Computed values

formula  symmetry  system  functional  remark  result
FeRhIr  No. 156  -  r²SCAN  -  energy of formation -0.1 eV per atom
SrSnGeO₅  No. 15  -  r²SCAN  -  distance to the next valence band 0.19 eV
Pd₉Zn₂Bi  No. 123  -  r²SCAN  -  states at Fermi level with spin-orbit coupling 0.80 per eV per atom
Pnma LaYO₃(110) grown on P3̄m1 CaMg₂N₂(0001)  -  -  r²SCAN+rVV10  -  work of separation 1.09 J/m²; shortest distance across 1.94 Å; interface dipole -0.44 eV
ZrAg₃In  No. 63  -  r²SCAN  -  mean Bader charge (Zr) 1.50 e; mean Bader charge (Ag) -0.51 e; mean Bader charge (In) 0.03 e
Mg2GeS4  Pnma  -  r²SCAN+rVV10  -  energy of formation -1.2 eV per atom
BiCrTeO₆  No. 163  -  r²SCAN+U  -  elastic constant (C11) 282 GPa; elastic constant (C12) 125 GPa; elastic constant (C13) 102 GPa; elastic constant (C33) 182 GPa; elastic constant (C44) 77.4 GPa; elastic constant (C15) 21.5 GPa
Mg₂CdS₃  No. 43  N dopant on a S site (N_S), Wyck. 16b, frac. coords. 0.0 0.25 0.37  r²SCAN with HSE06 band edges  -  zero phonon line (electron capture at charge 0) 2.51 eV; relaxation energy (electron capture at charge 0) 0.71 eV; mean phonon energy (electron capture at charge 0) 39 meV; lower bound on the Huang Rhys factor (electron capture at charge 0) 18.4; classical barrier to nonradiative capture (electron capture at charge 0) 1.14 eV; emission peak if radiative (electron capture at charge 0) 1.80 eV
ordered AgTe₀.₅SeS₀.₅  No. 9  n-type conduction  r²SCAN+SOC  The undoped crystal's own electrons and holes change the coefficient by 10 μV/K or more up to 10¹⁹ per cm³ at 900 K, and the second set's often at heavier doping and lower temperature too. Those values hang on the gap, and on giving electrons and holes the same relaxation time. r2SCAN usually makes a gap too narrow. HSE06 gives these bands a gap of 1.24 eV  Seebeck coefficient at 300 K (doping 1e+18 per cm³) -458 μV/K; Seebeck coefficient at 300 K (doping 1e+19 per cm³) -273 μV/K; Seebeck coefficient at 300 K (doping 1e+20 per cm³) -141 μV/K; Seebeck coefficient at 300 K (doping 1e+21 per cm³) -52 μV/K
beryllium diphosphide  No. 15  Cl dopant on a P site (Cl_P) (site 1 of 5), sublattice concentration 1/48  HSE  doubtful: a hybrid seldom loses a moment, so this one has probably kept a false state from its start  calculated widest gap near the Fermi level 0.874 eV; calculated gap between filled and empty levels 0.874 eV; net spin moment of the cell 0.000 μB; largest spin moment on one atom 0.000 μB
SmMn₂InSi₂O₁₀  No. 5  -  HSE  -  energy of formation -2.5 eV per atom
SrCa2ZnF8  P2/m  -  r²SCAN  elastically unstable  elastic constant (C44) -4.2 GPa; elastic constant (C55) 26.4 GPa; elastic constant (C66) 50.0 GPa; elastic constant (C15) 3.7 GPa; elastic constant (C25) 7.1 GPa; elastic constant (C35) -1.8 GPa